[r2SCAN meta-GGA] Ba3RuO6 (barium ruthenium oxide) in P21/c: G = 19 GPa, tensile modulus = 54 GPa
[DFT (PBEsol)] Pb2SnTa4O13 (lead tin tantalum oxide) in Cm: G = 75 GPa, tensile modulus = 185 GPa
[r2SCAN meta-GGA] Ba-Au-Zn-Al compound Ba2Au6ZnAl in R-3m: G = 18.0 GPa, tensile modulus = 49.6 GPa, Poisson's ratio (μ) = 0.38, mass density = 10.6 g/cm^3, bulk modulus (K) = 68.5 GPa, universal anisotropy = 1.6
[r2SCAN+rVV10] Sr5N2Se2 in C2/m: G = 23.6 GPa, tensile modulus = 61.1 GPa, Poisson's ratio (μ) = 0.29, mass density = 4.42 g/cm^3, bulk modulus (K) = 46.9 GPa, universal anisotropy = 2.1
[r2SCAN+U] NiBa2Te3O12 in R-3m: G = 51 GPa, tensile modulus = 130 GPa
[r2SCAN meta-GGA] Pd6AuSb (palladium gold antimonide) in P4/mmm: G = 31.1 GPa, tensile modulus = 87.9 GPa, Poisson's ratio (μ) = 0.41, mass density = 12.5 g/cm^3, bulk modulus (K) = 171 GPa, universal anisotropy = 4.8
[r2SCAN meta-GGA] CuIn2AsS2 in I-4m2: G = 27 GPa, tensile modulus = 70 GPa
[r2SCAN meta-GGA] La3Pd2Zn2Si4 in Immm: G = 45.2 GPa, tensile modulus = 117 GPa, Poisson's ratio (μ) = 0.30, mass density = 6.39 g/cm^3, bulk modulus (K) = 94.7 GPa, universal anisotropy = 0.07
[r2SCAN+U] Ga2AlVO6 (gallium aluminum vanadium oxide) in C2/c: G = 86.3 GPa, tensile modulus = 226 GPa, Poisson's ratio (μ) = 0.31, mass density = 5.06 g/cm^3, bulk modulus (K) = 195 GPa, universal anisotropy = 0.56
[r2SCAN+rVV10] SrBa2B2S6 in C2/m: G = 16.4 GPa, tensile modulus = 43.7 GPa, Poisson's ratio (μ) = 0.33, mass density = 3.50 g/cm^3, bulk modulus (K) = 41.9 GPa, universal anisotropy = 3.7
[r2SCAN meta-GGA] MgTeO4 in P2/c: G = 85.5 GPa, tensile modulus = 213 GPa, Poisson's ratio (μ) = 0.25, mass density = 5.43 g/cm^3, bulk modulus (K) = 138 GPa, universal anisotropy = 0.29
[r2SCAN meta-GGA] ThCu2Si2 (thorium copper silicide) in I4/mmm: G = 79 GPa, tensile modulus = 199 GPa
[r2SCAN+rVV10] MgHg2Cd2Se5 in I-4m2: G = 14 GPa, tensile modulus = 39 GPa
[r2SCAN meta-GGA] Fe-Ni-Al compound FeNi3Al4 in P4/mmm: G = 81.9 GPa, tensile modulus = 209 GPa, Poisson's ratio (μ) = 0.28, mass density = 5.89 g/cm^3, bulk modulus (K) = 155 GPa, universal anisotropy = 1.8
[r2SCAN meta-GGA] Al2CaSrSi2N6 in P1: G = 99.7 GPa, tensile modulus = 251 GPa, Poisson's ratio (μ) = 0.26, mass density = 3.71 g/cm^3, bulk modulus (K) = 175 GPa, universal anisotropy = 0.36
[r2SCAN meta-GGA] V6WMo in Amm2: G = 60.3 GPa, tensile modulus = 164 GPa, Poisson's ratio (μ) = 0.36, mass density = 8.73 g/cm^3, bulk modulus (K) = 191 GPa, universal anisotropy = 0.64